Computed values

Task: estimate the DFT (r2SCAN) result for ScPa3N6 (Cmc21).
Answer: unit cell volume (Z = 4) 569.2 Å³

Q: What does HSE06+D3 give for BeS (R3m)?
A: The unit cell volume (hexagonal axes) is 414.3 Å³, the number of atoms in the cell is 30 and the volume per atom is 13.81 Å³.

Q: What does SevenNet-0 (machine-learned potential) give for LaCo2Ge (R-3m)?
A: The unit cell volume (hexagonal axes, Z = 3) is 219.0 Å³ and the volume per atom is 18.25 Å³.

Task: estimate the PET-MAD-S 1.6 (machine-learned potential) result for Sn3GeSi (R3m).
Answer: unit cell volume (hexagonal axes) 886.7 Å³, number of formula units Z 6 and volume per atom 29.56 Å³